We ran SevenNet-0 (machine-learned potential) on La4SiSbTe2 (space group No. 74) and found that its volume of the unit cell (Z = 4) is 1077 Å³ and its volume per atom is 33.67 Å³. We ran r²SCAN on Rh4PbBi (space group No. 216) and found that its volume of the unit cell is 427.4 Å³, its number of formula units Z is 4 and its volume per atom is 17.81 Å³. We ran PET-MAD-S 1.6 (machine-learned potential) on TiTaCN (space group No. 8) and found that its volume of the unit cell (Z = 6) is 250.3 Å³. We ran HSE06+D3 on CIN (space group R3m) and found that its volume of the unit cell (hexagonal axes, 9 atoms) is 253.7 Å³. We ran r²SCAN on Cu3Au-type TaIr3 and found that its volume of the unit cell (4 atoms) is 59.24 Å³. We ran PBEsol on GdAuSn (space group No. 216) and found that its volume of the unit cell is 298.6 Å³, its number of formula units Z is 4 and its volume per atom is 24.88 Å³. We ran HSE06+D3 on LiH3NBr (space group No. 4) and found that its volume of the unit cell (Z = 2) is 158.5 Å³. When alpha-MoO3 is calculated with optB88-vdW, the volume of the unit cell is 205.4 Å³ and the number of formula units Z is 4. We ran EAM (force field) on CoAgAu5 (space group No. 160) and found that its volume of the unit cell (hexagonal axes) is 338.9 Å³ and its number of formula units Z is 3. We ran HSE06 on Be3Zn2Se2Te3 (space group No. 160) and found that its volume of the unit cell (hexagonal axes, 30 atoms) is 682.1 Å³. We ran PBEsol on ZrGeSi2O8 (space group P3m1) and found that its volume of the unit cell (12 atoms) is 248.4 Å³. We ran r²SCAN on TiWNi2Si4 (space group P2/m) and found that its volume of the unit cell (Z = 1) is 105.3 Å³. When Ni3In2 (space group No. 164) is calculated with r2SCAN-L, the volume of the unit cell is 78.78 Å³ and the number of formula units Z is 1. When Mg2Pb (space group No. 225) is calculated with r²SCAN, the volume of the unit cell (Z = 4) is 317.6 Å³ and the volume per atom is 26.47 Å³. We ran SevenNet-l3i5 (machine-learned potential) on Nb3Cu2 (space group I4/mmm) and found that its volume of the unit cell (10 atoms) is 159.6 Å³. When Pb3SnO (space group Pm-3m) is calculated with SevenNet-l3i5 (machine-learned potential), the volume of the unit cell (Z = 1) is 136.6 Å³ and the volume per atom is 27.32 Å³.